Computed values

## GdI2 (gadolinium diiodide) (space group P6_3/mmc, No. 194)
r2SCAN+rVV10 results
total spin moment per formula unit: 0.00 μB

## GdCo3B2 (space group P6/mmm)
LDA (VWN) results
remark: other calculations of this phase find no net moment
total spin moment per formula unit: 6.94 μB

## FeCaSi2O6 (space group C2/c, No. 15)
PBE results
total spin moment per formula unit: 0.00 μB

## WVP2 (space group P6_3/mmc, No. 194)
PBEsol results
total spin moment per formula unit: 0.00 μB

## AgKO (space group I4/mmm, No. 139)
PBE results
total spin moment per formula unit: 0.00 μB

## In5AgTe8 (space group P-42m, No. 111)
r2SCAN results
total spin moment per formula unit: 0.00 μB

## NiHg2TeO6 (space group R-3, No. 148)
r2SCAN+U results
total spin moment per formula unit: 0.00 μB

## CoLuB4 (space group Pbam, No. 55)
r2SCAN results
total spin moment per formula unit: 0.00 μB

## MnInSn (space group Pmmm)
LDA results
total spin moment per formula unit: 0.00 μB

## FeLiC2O6 (space group R-3, No. 148)
HSEsol results
remark: not the ground state
total spin moment per formula unit: 5.0 μB

## TaAcRa2O6 (space group C2/m, No. 12)
r2SCANh results
total spin moment per formula unit: 0.00 μB

## CrV6Si (space group Amm2, No. 38)
r2SCAN results
total spin moment per formula unit: 0.00 μB

## Co2PdFe4Mn (space group Pmmm, No. 47)
r2SCAN results
remark: another spin order may be lower
total spin moment per formula unit: 18.92 μB

## Pt4RbSi4 (space group I4/m, No. 87)
r2SCAN results
total spin moment per formula unit: 0.00 μB

## V2W2S7Te (space group P3m1)
rev-vdW-DF2 results
remark: another spin order may be lower
total spin moment per formula unit: 1.55 μB

## Cu2Mg4GdLi (space group Immm, No. 71)
r2SCAN results
remark: the magnetic order is undecided
total spin moment per formula unit: 0.00 μB